Calculations on NH3OF4 (R3) with r2SCAN+rVV10 yield a density ρ of 1.40 g/cm³, a formation energy ΔE_cp relative to the most competing phases of 39 meV atom⁻¹ and a crystal binding energy relative to isolated atoms of 3.27 eV per atom.
Calculations on lithium metavanadate (C2/m) with r2SCAN+rVV10 yield a density ρ of 3.09 g/cm³ and a crystal binding energy relative to isolated atoms of 5.55 eV per atom. As measured, LiVO3 (monoclinic, C2/c) has a density of 3.0005 g/cm³.
With DFT (PBE), we obtain for Ti5MnFe4Pt2 (P4/mmm) a density ρ of 9.16 g/cm³, a formation energy ΔE_cp relative to the most competing phases of 39 meV atom⁻¹, a crystal binding energy relative to isolated atoms of 5.58 eV per atom and a density of states at the Fermi level of 0.45 per eV per atom.
With r2SCAN+rVV10, we obtain for Cs2Se3S2 (Cmc21) a density ρ of 4.24 g/cm³ and a crystal binding energy relative to isolated atoms of 2.99 eV per atom.